First-principles data

Task: estimate the r2SCAN+rVV10 result for wurtz-stannite GaCd₂AgSe₄.
Answer: unit cell volume (16 atoms) 423.2 Å³

Task: estimate the DFT-r2SCAN result for TlPbI₃ (thallium lead triiodide) [Pm3̄m].
Answer: volume of the unit cell (5 atoms) 248.2 Å³

Q: What does DFT-r2SCAN give for CsC₂N₃ (caesium dicyanamide) [Ima2]?
A: The unit cell volume (24 atoms) is 507.4 Å³.

Q: What does r2SCAN+rVV10 give for Cu₃Sr₄Si [P6̄m2]?
A: The unit cell volume is 247.0 Å³ and the number of formula units Z is 1.